DFT results

Compound	Symmetry	System	Method	Remark	Result	measured
AsCdP<sub>3</sub>Si<sub>2</sub>Zn	P1	-	r2SCAN+D4	doubtful	conduction-band effective mass 0.43 mₑ	-
F<sub>5</sub>O<sub>2</sub>Sb<sub>3</sub>	P2/c	-	r2SCAN+rVV10	has imaginary modes; without LO-TO splitting	ω<sub>max</sub>(Γ) 732 1/cm	-
O<sub>6</sub>Se<sub>2</sub>Sn	P2<sub>1</sub>/c	-	DFT-r2SCAN	-	conduction-band effective mass 0.98 mₑ	-
EuNpP<sub>2</sub>	R-3m	-	DFT-r2SCAN	-	L* 64; CIELAB a* 3	-
(0001)-oriented AlErZn surface	P6<sub>3</sub>/mmc	Er-terminated, with ZnAl beneath	DFT-r2SCAN	-	work function Φ 2.7 eV	-
GaO<sub>4</sub>Sb	I4<sub>1</sub>md	-	DFT-r2SCAN	-	heat of formation -1.8 eV/atom	-
MnNbO3	P-1	-	r2SCAN+U and HSE06	-	high-frequency dielectric constant 5.58; phonon contribution to the static permittivity 11.4; n 2.36; birefringence 0.412; sub-gap reflectivity R 0.164; electronic dipole polarizability 8.48 Å³ per formula unit	-
GaHfRh<sub>2</sub>	I4/mmm	-	DFT-r2SCAN	-	N_4d(E<sub>F</sub>) of Rh in states/(eV·Rh atom) 0.20; N_5d(E<sub>F</sub>) of Hf in states/(eV·Hf atom) 0.25; N_4s(E<sub>F</sub>) of Ga in states/(eV·Ga atom) 0.014; N_4p(E<sub>F</sub>) of Ga in states/(eV·Ga atom) 0.19	-
BaLa2Sc2O7	P42/mnm	at 300 K	DFT-r2SCAN	-	frequency at which the normalised accumulated lattice thermal conductivity reaches 50% 44 1/cm; frequency at which the normalised accumulated lattice thermal conductivity reaches 90% 255 1/cm	-
CuFrGdS<sub>3</sub>	Cmcm	-	r2SCAN+rVV10	-	magnetisation μ<sub>0M</sub> 0.43 T; spin polarisation at the Fermi level 100 %	-
AlFeIrTa	F-43m	-	DFT-r2SCAN	-	number of 5d electrons per tantalum atom in filled states 3.9; centroid of the occupied Ta 5d PDOS (E<sub>F</sub> = 0) -3.55 eV; number of 3d electrons per iron atom in filled states 6.9; centroid of the occupied Fe 3d PDOS (E<sub>F</sub> = 0) -1.90 eV; number of 5d electrons per iridium atom in filled states 8.0; centroid of the occupied Ir 5d PDOS (E<sub>F</sub> = 0) -4.05 eV	-
Sm2O3	C2/m	-	DFT-r2SCAN	-	density ρ 7.74 g/cc	density = 7.43 g/cm³ (monoclinic)
AgAuSe<sub>4</sub>Sn<sub>2</sub>	Fmm2	-	r2SCAN+rVV10	-	R(450 nm) 30 %; R(550 nm) 30 %; R(633 nm) 33 %; R(650 nm) 34 %	-
Ca<sub>2</sub>IP	R-3m	-	DFT-PBEsol	-	Voigt–Reuss–Hill shear modulus 23.09 GPa; VRH-averaged elastic modulus E 57.28 GPa; elastic stiffness c11 76.11 GPa; elastic stiffness c12 21.33 GPa; elastic stiffness c13 20.50 GPa	-
Pd<sub>2</sub>Te	Pnma	-	DFT-r2SCAN	-	bulk elastic modulus 79 GPa	-
Ba<sub>8</sub>F<sub>32</sub>Ni<sub>7</sub>Zn	P1	-	r2SCAN+U	the magnetic order is undecided	largest atom-resolved magnetic moment 1.73 Bohr magnetons; magnetisation μ<sub>0M</sub> 0.03 T; energy change from FM to the most stable non-FM ordering -25 meV per magnetic atom	-